DFT results

* ScNiP (Pnma): r²SCAN formation energy per atom -1.28 eV atom⁻¹
* Mg15HgGa8P8N32 (No. 1): r2SCANh cell volume per atom 11.0 Å^3/atom
* Heusler Ni2NbGa: r²SCAN formation energy per atom -0.36 eV atom⁻¹
* Ti5IrPd4 (P4/mmm): r²SCAN PDOS(E_F) of titanium 3d orbitals per eV per atom of Ti 1.20, PDOS(E_F) of iridium 5d orbitals per eV per atom of Ir 0.27, PDOS(E_F) of palladium 4d orbitals per eV per atom of Pd 0.25
* wurtzite beryllium sulfide, holes: HSE06 + spin-orbit coupling max. power factor/τ (Seebeck magnitude ≥ 100 μV/K, T = 300 K) 7.5 ×10¹⁰ W/(m K² s), max. power factor/τ (Seebeck magnitude ≥ 100 μV/K, T = 600 K) 27 ×10¹⁰ W/(m K² s)
* Mg2MnIn3S8 (No. 12): r²SCAN magnetisation μ_0M 0.15 T, spin polarisation at the Fermi level 100 %
* RbAgTe (Pmma): derived from HSE06, and from the study of doping limits (r2SCAN, against HSE06's band edges) energy difference between the n-type and p-type doping limits 1.30 eV
* LiPdPaTe3 (No. 11): r2SCAN+rVV10 E(VB) − E(VB−1) 0.07 eV
* RhCu3Ga3 (P63/m): r²SCAN reflectance dip wavelength 540 nm, reflectivity at the dip wavelength 47 %
* Ni4S (No. 114): r²SCAN average volume of nickel atoms by Bader partitioning 10.6 Å³, average volume of sulfur atoms by Bader partitioning 12.1 Å³
* Tb3Ni6Ga2 (No. 229): r²SCAN interband imaginary permittivity ε″ at 0.5 eV 97, interband imaginary permittivity ε″ at 0.75 eV 64, interband imaginary permittivity ε″ at 1 eV 36, interband imaginary permittivity ε″ at 1.25 eV 26, interband imaginary permittivity ε″ at 1.5 eV 30, interband imaginary permittivity ε″ at 2 eV 25
* SmPd2Ga3 (No. 191): anisotropic Eliashberg theory in r2SCAN r2SCAN superconducting critical temperature from the anisotropic Eliashberg equations with any spin–orbit coupling (SOC) correction applied 1.8 K
* Hf2Pt2Cu2InAl (No. 115): r²SCAN shear modulus 40.6 GPa, elastic modulus (E) 113 GPa, Poisson ratio 0.39, D_calc 12.9 g/cm³, bulk modulus of elasticity 168 GPa, universal anisotropy index A^U 2.6
* LaCrSnO6 (No. 163): r2SCAN+U unsigned quadrupole coupling constant (QCC) of O 2.32 MHz, highest nuclear quadrupole resonance frequency of oxygen 0.619 MHz
* delta-Al3Ni2: MACE-MPA-0 (machine-learned potential) softest optical mode frequency at q = 0 (negative if unstable) 181.1 cm-1
* TlBi4In6SbS18 (No. 6): HSE06+D3 calculated E_g 1.48 eV
* Mg4P6N12Te (No. 217), holes: r2SCAN + spin-orbit coupling maximum PF/τ at 300 K 8.2 ×10¹⁰ W/(m K² s), maximum PF/τ at 600 K 9.9 ×10¹⁰ W/(m K² s), maximum PF/τ at 900 K 8.6 ×10¹⁰ W/(m K² s)
* P6/mmm YSi2(11-20) on F-43m AlAs(110): r2SCAN+rVV10 shortest nearest-neighbour distance across the interface 2.48 Å, interface dipole -0.736 eV
* LuAgSi (No. 189), Lu 4d5/2 core level: HSE06 binding energy E_B (E_F = 0) 190.45 eV
* Ca5Si2 (Pbam): r²SCAN largest local moment 0.06 μB, magnetisation μ_0M 0.00 T, Fermi-level spin polarization magnitude 0.00 %, FM stabilisation energy against the most favourable competing order -18.2 meV per magnetic atom
* Y2Ga2Sn (Cmmm): r²SCAN mean Bader charge on yttrium atoms 1.56 e, mean Bader charge on gallium atoms -1.00 e, mean Bader charge on tin atoms -1.13 e
* HgZn2S3 (Fdd2), (010) surface, 5.9 Å film: PBEsol surface energy σ 0.41 J/m²
* Sr2NpZrO6 (No. 12): r2SCAN+U formation energy per atom -3.54 eV atom⁻¹
* Fr5Pt3N3 (No. 189): HSE06 calculated SOC-corrected band gap 0.00 eV
* MnPdAuAl (No. 216): r²SCAN reflectance dip wavelength 450 nm, reflectivity at the dip wavelength 32 %
* Pt3Cu2 (No. 166): r²SCAN first-neighbor distance r(Pt–Cu) 2.63 Å
* Sn (101) [I41/amd] on Hf2S (10-10) [P63/mmc], fit 2: r2SCAN+rVV10 ideal work of separation (W_sep) 1.81 J/m², shortest nearest-neighbour distance across the interface 2.83 Å, CPD -0.182 eV
* pyrite-type SiN2, Te(N): the study of a defect (r2SCAN, against HSE06's band edges) defect formation energy at mid-gap under the most favorable growth conditions 14.36 eV
* InTi8Sn7F48 (No. 65): r²SCAN cell volume per atom 18.8 Å^3/atom
* θ-aluminum fluoride, Al(i): HSE06 (remark: further charges may be stable) (+/3+) thermodynamic transition level above the valence band edge 5.21 eV, (+/3+) thermodynamic transition level below the conduction band edge 4.82 eV, (0/+) thermodynamic transition level above the valence band edge 8.07 eV, (0/+) thermodynamic transition level below the conduction band edge 1.95 eV, (-/0) thermodynamic transition level above the valence band edge 8.35 eV, (-/0) thermodynamic transition level below the conduction band edge 1.68 eV
* Ba3Al2O5F2 (No. 139): AFQMC on the volume (with the RPA's size correction) B_AFQMC 96.8 GPa, AFQMC atomic volume 13.97 Å^3/atom, relative change in cell volume on going from DFT to auxiliary-field QMC -0.5 %
* EuSnF7 (No. 4): HSE06 calculated direct band gap 5.04 eV